At the r2SCAN+SOC level, conduction electrons in CdGa₄As₄Se (space group No. 160) shows a S (900 K, doping 1e+18 cm⁻³) of -280 μV K⁻¹ and a S (900 K, doping 1e+19 cm⁻³) of -137 μV K⁻¹.
According to DFT-r2SCAN, Ti₃CoIr₂Al₆ (space group No. 65) has a density of states within about 0.4 eV of the Fermi energy of 0.610 states/eV per atom.
According to DFT-r2SCAN, pyrochlore Lu₂Ti₂O₇ (space group No. 227) (at p = 4.5 GPa) has a min. optical phonon freq. at Γ (imag. as negative) of 26.97 1/cm, a mean high-frequency relative permittivity of 5.471, a polarization-averaged long-wavelength refractive index of 2.339 and a linear birefringence (e-ray index minus o-ray index) of 0.000.
At the DFT-HSE06 level, a random substitutional alloy of LuV₀.₂₅P₀.₇₅O₄ (space group No. 141) shows a calculated E_g (with SOC) of 5.01 eV.
According to DFT-r2SCAN, NiRu3Ga4 (space group Pmmm) has an imaginary part of the interband dielectric function at 3 eV of 11 and an imaginary part of the interband dielectric function at 5 eV of 5.9.
At the DFT-r2SCAN level, VRuIrZn (space group F-43m) shows a reflectance at 450 nm of 69 %, a reflectance at 550 nm of 66 %, a reflectance at 633 nm of 65 % and a reflectance at 650 nm of 65 %.
According to r2SCAN and HSE06, Sm₃MnAlS₇ (space group No. 173) has a max. thickness-shear k² of 9.1 %, a largest effective e_31 of a substrate-clamped film of 0.79 C m⁻² and a highest figure of merit for piezoelectric energy harvesting of 3.5 GPa.
At the WC level, the (101) facet of CrIr (space group No. 123) (t_film = 10.7 Å) (remark: doubtful) shows an electron work function of 5.2 eV.
At the r2SCAN+D3(BJ) level, C₁₄H₈O₂ (space group No. 14) (remark: doubtful: two programs disagree under rVV10) shows a cell length a of 11.61 Å, a lattice constant b of 5.651 Å, a cell parameter along the c axis of 7.580 Å and a conventional unit cell angle β of 109.0 degrees.
At the DFT-r2SCAN level, K₂CaCdBiSb (space group No. 24) shows a min. optical phonon freq. at Γ (imag. as negative) of 48.56 1/cm.
According to DFT-r2SCAN, Ca₈RhAg₂ (space group No. 12) has a Drude plasma energy ħΩ_p of 3.14 eV, a Fermi velocity v_F (rms) of 3.74 ×10⁵ m/s, a ρ·λ of 20.4 ×10⁻¹⁶ Ω m², a lowest free-carrier plasma energy of 2.81 eV, a largest principal plasma frequency of 3.30 eV and a resistivity scaling figure of merit ρλ for the best axis of 18.6 ×10⁻¹⁶ Ω m².
At the r2SCAN+rVV10 level, the (001) facet of CuIn₂AsTe₂ (space group No. 119) (outermost layer a half-occupied layer of Cu, subsurface Te) shows a change in distance of the outermost Cu atoms from the slab midplane on relaxation of -1.32 Å.